Simulation summary

crystal	symmetry	case	theory	defect's donor level, below the conduction-band bottom [eV]	defect's acceptor level, above the valence-band top [eV]	defect's deepest level, from the nearer band edge [eV]	peak energy of the acceptor's emission [eV]	defect's classical barrier to capture [eV]
ZnMgS2	No. 33	phosphorus atom occupying a sulfur lattice site	r2SCAN, against HSE06's band edges	3.15	1.53	1.53	2.02	2.16